r2SCAN run on BeF₅K₃ in I4/mcm, No. 140 finished: splitting of the top two valence bands = 0.00 eV
r2SCAN run on As₄AuSn₅ in I4/mmm, No. 139 finished: Fermi-level DOS projected onto Au 5d orbitals (per eV per Au atom) = 0.071, Fermi-level DOS projected onto Sn 5s orbitals (per eV per Sn atom) = 0.13, Fermi-level DOS projected onto Sn 5p orbitals (per eV per Sn atom) = 0.31, Fermi-level DOS projected onto As 4s orbitals (per eV per As atom) = 0.036, Fermi-level DOS projected onto As 4p orbitals (per eV per As atom) = 0.36
r2SCAN run on InAl3P2As2 in Amm2 finished: lowest ω_opt(Γ) (< 0 if imaginary) = 59.47 cm^-1, mean κ_lat (T = 300 K) = 28.89 W m⁻¹ K⁻¹, lattice thermal conductivity (κ_xx + κ_yy + κ_zz)/3 at 300 K with one isotope per element = 28.94 W m⁻¹ K⁻¹
LDA run on 1T-vanadium(IV) sulfide in P3̄m1, No. 164 finished: density of states within about 0.4 eV of the Fermi energy = 0.704 states/eV per atom, largest atomic spin magnetic moment = 0.001 Bohr magnetons, spin polarization around the Fermi energy = 5.77 %
r²SCAN+rVV10 run on CuAlTeSe in Cc finished: maximum acousto-optical figure of merit n⁶p²/(ρv³) for longitudinal sound waves = 10.13 10⁻¹⁵ s³/kg, maximum n⁷p²/(ρv) for Brillouin scattering = 177 10⁻⁹ m² s/kg, orientation-averaged dn/dp = -1.44 10⁻³ per GPa, stress-optical constant C_max = 36.61 per TPa
r2SCAN run on Sc4Pd15Sn in P4/mmm finished: DOS(E_F) (with SOC) = 0.49 per eV per atom
r2SCAN run on Cs₆F₁₂Nb in R3̄, No. 148 finished: T_C = 33 K, mean-field transition temperature T_MF = 99 K, θ_CW = 99 K, energy span of the magnon dispersion = 621 meV
HSE06 run on tetragonal AlInAs₂(100) [zincblende (110)]/cubic GaSb(110) interface (remark: not checked against measurements) finished: hole barrier from AlInAs₂ into GaSb = -0.92 eV, electron barrier from GaSb into AlInAs₂ = -0.15 eV
r²SCAN+rVV10 run on AgGaP₂S₆ in Pbca, No. 61 finished: V_zz(Ag) = -6.38 ×10²¹ V/m², Ag quadrupolar asymmetry parameter η_Q = 0.83, V_zz(Ga) = -3.38 ×10²¹ V/m², Ga quadrupolar asymmetry parameter η_Q = 0.63, absolute value of the nuclear quadrupole coupling constant of gallium = 14.0 MHz, maximum gallium nuclear quadrupole resonance (NQR) frequency = 7.44 MHz
r²SCAN and r²SCAN+rVV10 run on CdInPS in R3m finished: total (electronic + ionic) dielectric constant = 10.7
r2SCAN run on As₄Pd₄Sr₃ in Immm, No. 71 finished: electrical resistivity of a square nanowire 8 nm wide at 300 K (r2SCAN, with any SOC correction) = 77.7 μΩ·cm, electron transport relaxation time τ_tr at 300 K (Drude model, r2SCAN, incl. any SOC correction) = 4.9 fs, r2SCAN Ziman electron-phonon resistivity at 77 K, SOC-corrected where applicable = 17.86 μΩ·cm, plasma frequency (r2SCAN, with any SOC correction) = 3.43 eV, r2SCAN phonon-limited temperature coefficient of resistivity α at 300 K with any correction for spin-orbit coupling = 0.344 % per K, ρ_max/ρ_min over directions (r2SCAN, SOC-corrected where applicable) = 1.63
r²SCAN with HSE06 band edges run on F₆MgSrZn in P3̄1c, No. 163, O_F defect, at the chemical potential limit most favorable to the defect finished: defect formation energy at mid-gap = 2.05 eV
r²SCAN shifted to the HSE06 gap run on As₂CaGa₂ in R3̄m, No. 166 finished: calculated absorption edge offset above E_g = 0.48 eV, lowest photon energy with direct absorption coefficient α_dir ≥ 10 μm⁻¹ = 2.27 eV, optical absorption coefficient for vertical transitions at a wavelength of 589 nm = 6.9 per μm, η_max of an ideal 0.5 μm thick solar cell (direct transitions only) = 7.5 %
r²SCAN shifted to the HSE06 gap run on NpO₁₂Ta₃Tl₂ in R3̄m, No. 166 finished: real part of the refractive index at 589 nm with the electric field perpendicular to c = 2.23, refractive index n_c at 589 nm = 2.26
LAK run on Ti2Se in P63/mmc, -3.6% biaxial strain in the (0001) plane, other dimensions held finished: density of states within about 0.2 eV of the Fermi energy = 0.512 states/eV per atom, strain energy = 32.90 meV per atom, average in-plane stress (tensile positive) = -9.434 GPa
r2SCAN run on Ga₂In₅Mg₅ in C2/m, No. 12 finished: plasma frequency = 6.75 eV, square root of the mean-square Fermi velocity = 10.1 ×10⁵ m/s, ρλ = 11.6 ×10⁻¹⁶ Ω m², minimum plasma frequency = 6.26 eV, ħω_p (max) = 7.05 eV, electrical resistivity times electron mean free path (ρ·λ) for transport along the best axis = 10.8 ×10⁻¹⁶ Ω m²